Simulation summary

MgB₂C₆ (P2₁/c, monoclinic) was studied in derived from diffusion Monte Carlo on cohesion (with LDA's fixed nodes) and from the RPA on formation and cohesion (on r2SCAN's orbitals), where its RPA underestimation of the cohesive energy equals 0.44 eV/atom.
Ba₂P₇Br (P2₁/m, monoclinic) was studied in derived from diffusion Monte Carlo on cohesion (with LDA's fixed nodes) and from the RPA on formation and cohesion (on r2SCAN's orbitals), where its RPA underestimation of the cohesive energy equals 0.04 eV/atom.
Al₂CS (R3̄m, rhombohedral) was studied in derived from diffusion Monte Carlo on cohesion (with LDA's fixed nodes) and from the RPA on formation and cohesion (on r2SCAN's orbitals), where its RPA underestimation of the cohesive energy equals 0.28 eV/atom.
AlB3C3 (R-3c) was studied in derived from diffusion Monte Carlo on cohesion (with LDA's fixed nodes) and from the RPA on formation and cohesion (on r2SCAN's orbitals), where its RPA underestimation of the cohesive energy equals 0.42 eV/atom.